First-principles data

Task: estimate the r2SCAN+rVV10 result for RbNpSeS in R3m.
Answer: volume of the conventional unit cell (hexagonal axes) 365.2 Å³ and number of formula units Z 3

Q: What does DFT-r2SCAN give for Cu2ZnSiSeSTe2 in Cm?
A: The conventional cell volume (Z = 2) is 366.2 Å³.

Q: What does r2SCAN+rVV10 give for NbAuSbTe4 in C2/m?
A: The volume of the unit cell (Z = 4) is 813.7 Å³.

Q: What does r2SCAN+rVV10 give for CeSc2I6 in C2/m?
A: The unit cell volume is 641.9 Å³ and the number of formula units Z is 2.

Task: estimate the r2SCAN+U+rVV10 result for Fe2AgSrCl8 in C2/m.
Answer: conventional cell volume (Z = 4) 1300 Å³

Q: What does DFT (LDA) give for V2Rh2In in I4/mmm?
A: The conventional cell volume is 141.3 Å³ and the number of atoms in the cell is 10.

Task: estimate the DFT-r2SCAN result for SrF2 in P42/mnm.
Answer: unit cell volume (Z = 2) 116.5 Å³

Task: estimate the PBE+U result for MnF3 in R-3.
Answer: unit cell volume (hexagonal axes, 24 atoms) 345.8 Å³

Task: estimate the optB86b-vdW result for AgAu7(SeO3)8 in P-1.
Answer: unit-cell volume (40 atoms) 624.8 Å³

Task: estimate the DFT-r2SCAN result for CaPd4Ge2 in P42/mnm.
Answer: cell volume 240.4 Å³ and number of formula units Z 2

Task: estimate the r2SCAN+rVV10 result for ThLi2N2 in P-3.
Answer: unit cell volume 194.1 Å³ and number of formula units Z 3

Q: What does DFT-PBEsol give for PbSn2Si in R3m?
A: The conventional cell volume (hexagonal axes) is 387.5 Å³ and the number of atoms in the cell is 12.

Task: estimate the DFT-PBE result for Nb3TaAs2N2 in Cm.
Answer: unit cell volume (16 atoms) 230.6 Å³

Q: What does r2SCAN+U give for CoCs2O3 in C2?
A: The volume of the unit cell is 587.8 Å³ and the number of atoms in the cell is 24.

Q: What does r2SCAN+U give for Cu2SrO3 in Cmmm?
A: The cell volume V is 158.6 Å³, the number of atoms in the cell is 12 and the volume per atom is 13.22 Å³.

Task: estimate the rev-vdW-DF2 result for HfSb in Cmcm.
Answer: unit cell volume 545.8 Å³, number of atoms in the cell 24 and volume per atom 22.74 Å³

Q: What does DFT-r2SCAN give for V3N2 in R-3c?
A: The volume of the conventional unit cell (hexagonal axes, Z = 6) is 291.3 Å³.

Task: estimate the r2SCAN+rVV10 result for AgZnInSe3 in Cm.
Answer: volume of the unit cell 309.1 Å³ and number of formula units Z 2

Task: estimate the optB86b-vdW result for Bi2BaSb in P3121.
Answer: volume of the conventional unit cell (12 atoms) 388.7 Å³

Q: What does PET-OMAD-S (machine-learned potential) give for TiAu2Zn2 in Cmcm?
A: The cell volume V is 309.6 Å³ and the number of atoms in the cell is 20.

Q: What does PET-OMat-S+D3(BJ) (machine-learned potential) give for Al3Ga5Se5S3 in P3m1?
A: The unit cell volume is 372.0 Å³ and the number of formula units Z is 1.

Q: What does DFT-PBEsol give for GaIn2NAs2 in I-4m2?
A: The cell volume V (12 atoms) is 259.0 Å³.

Q: What does MACE-MPA-0 (machine-learned potential) give for HfTi2CN2 in P3m1?
A: The unit cell volume (6 atoms) is 63.33 Å³ and the volume per atom is 10.56 Å³.

Task: estimate the Tersoff (force field) result for Ge2Si3 in Cm.
Answer: conventional cell volume 420.4 Å³ and number of formula units Z 4